ferberite (FeWO4)
functional: HSEsol
calculated least direct gap: 2.19 eV

Sr2YTaO6 in #14, Ti on the Ta site, at the chemical potential limit most favorable to the defect
functional: r2SCAN with HSE06 band edges
remark: further charges may be stable
formation energy with Fermi level at valence band top (charge +1): 0.57 eV
formation energy with Fermi level at valence band top (charge 0): 1.54 eV
formation energy with Fermi level at valence band top (charge -1): 2.79 eV
formation energy with Fermi level at valence band top (charge -2): 8.05 eV

CrTa2SeS5 in #8
functional: r2SCAN+rVV10
mean Bader charge (Cr): 1.21 e
mean Bader charge (Ta): 1.91 e
mean Bader charge (Se): -0.66 e
mean Bader charge (S): -0.87 e

BaCa2Zn2Cd2 in #166
functional: PBEsol
formation energy: -0.2 eV per atom

SrRhCu in Imma
functional: r2SCAN
states at the Fermi level: 0.63 per eV per atom

Na4SrBr6 in #63
functional: r2SCAN+rVV10
electron density of states mass: 0.33 m_e
effective density of conduction states at 300 K: 4.8e+18 per cm³
distance to the next conduction band: 0.41 eV
hole mass: 2.3 m_e
hole density of states mass: 2.2 m_e
effective density of valence states at 300 K: 8.3e+19 per cm³

Li2PbOsCl8 in #2
functional: r2SCAN+rVV10
band centre from the valence band top (filled shells, Cl 3p): -3.19 eV

NbTe4 in #124, positive charge carriers (holes)
functional: r2SCAN+SOC
remark: The undoped crystal's own electrons and holes change the coefficient by 10 μV/K or more up to 10²¹ per cm³ at 300 K, up to 10²¹ at 600 K and up to 10²¹ at 900 K, and the second set's often at heavier doping and lower temperature too. Those values, of which some even have their sign reversed, hang on the overlap, and on giving electrons and holes the same relaxation time. r2SCAN can close a real gap. HSE06 gives these bands no gap
Seebeck coefficient at 600 K (doping 1e+18 per cm³): -16 μV/K
Seebeck coefficient at 600 K (doping 1e+19 per cm³): -16 μV/K
Seebeck coefficient at 600 K (doping 1e+20 per cm³): -17 μV/K
Seebeck coefficient at 600 K (doping 1e+21 per cm³): -21 μV/K

non-crystalline B8Mo64Si28
functional: r2SCAN
remark: a learned potential made the glass
density: 8.122 g/cm³
mean coordination: 11.98
mean bond length: 2.741 Å
formation energy: -0.074 eV/atom

YRhIn2 in #63, -0.8% biaxial strain parallel to (100)
functional: r2SCAN
lowest optical phonon at the zone centre (negative if imaginary): 80.38 cm⁻¹

Ag2(PF6)F2 in #164
functional: r2SCAN
states at the Fermi level: 0.081 per eV per atom

Ge7Se22Si9Te62 glass
functional: r2SCAN+rVV10
remark: a learned potential made the glass
harmonic heat capacity (100 K): 0.180 J/(g K)
harmonic heat capacity (150 K): 0.204 J/(g K)
harmonic heat capacity (200 K): 0.217 J/(g K)
harmonic heat capacity (250 K): 0.224 J/(g K)
harmonic heat capacity (300 K): 0.228 J/(g K)
harmonic heat capacity (400 K): 0.233 J/(g K)

Sc2As in #62
functional: r2SCAN
magnetisation: 0.19 T
spin polarisation at Fermi level: 8 %

Li2ZnGe in #194
functional: r2SCAN
elastic constant (C11): 146 GPa
elastic constant (C12): 32.0 GPa
elastic constant (C13): 4.9 GPa
elastic constant (C33): 76.6 GPa
elastic constant (C44): 28.8 GPa

YHfFe4 in #216
functional: r2SCAN
bulk modulus: 124 GPa

Mo3SnS7Te in #156, uniaxial strain ε = +0.5% along [1-100]
functional: OFR2
density of states within about 0.4 eV of the Fermi level: 0.090 states/eV per atom